compound, symmetry, theory, remark, result
Zr5ZnGa2, I4/mcm, r²SCAN, -, conventional cell volume 638.7 Å³; number of atoms in the cell 32
Ni3PdGeSi3, "Pm, no. 6", PBEsol, -, conventional cell volume (8 atoms) 102.9 Å³
Hf2V3Co, "R-3m, no. 166", PBEsol, -, conventional cell volume (hexagonal axes) 271.3 Å³; number of formula units Z 3
Cs3SO4F, P-43m, HSE06, -, conventional cell volume 213.5 Å³; number of formula units Z 1; volume per atom 23.72 Å³
Mg2H3(BH4), "C2, no. 5", HSE06, -, conventional cell volume (20 atoms) 251.6 Å³
TiWN2, "Pmm2, no. 25", BLYP, -, conventional cell volume (Z = 1) 41.34 Å³
Mg4Sc3Ti5S16, "R-3m, no. 166", r²SCAN, -, "conventional cell volume (hexagonal axes, 84 atoms) 1719 Å³"
Mn3TiTe4, P-43m, r²SCAN, -, conventional cell volume (Z = 1) 257.3 Å³; volume per atom 32.16 Å³
InSbO4, "F-43m, no. 216", PBEsol, -, conventional cell volume 703.4 Å³; number of formula units Z 4
InGaAl2Sb4, "I-42m, no. 121", PBEsol, -, conventional cell volume (16 atoms) 485.2 Å³
rutile TiO2, "P42/mnm, no. 136", PBEsol, -, conventional cell volume 62.11 Å³; number of formula units Z 2
LaOI, "P4/nmm, no. 129", PBE, -, conventional cell volume (6 atoms) 173.3 Å³; volume per atom 28.89 Å³
TaVP, "Pnma, no. 62", r²SCAN, -, conventional cell volume 165.5 Å³; number of atoms in the cell 12
RbTaSe2, P-6m2, PBEsol, -, conventional cell volume (Z = 1) 91.78 Å³; volume per atom 22.95 Å³
anatase-type SnO2, I41/amd, PBEsol, doubtful, conventional cell volume 164.0 Å³; number of atoms in the cell 12
Ti4SiC5, "I4/m, no. 87", PBE, -, conventional cell volume (Z = 2) 197.4 Å³